PBEsol gives UPd5Al2 [I4/mmm] a current-weighted carrier mean free path ℓ (300 K) of 16 nm and a conductivity spin polarization (σ_maj − σ_min)/(σ_maj + σ_min) of -67 %.

PBEsol predicts that CoRh3 [Pm-3m] has a current-weighted carrier mean free path ℓ (300 K) of 5.2 nm and a conductivity spin polarization (σ_maj − σ_min)/(σ_maj + σ_min) of -9 %.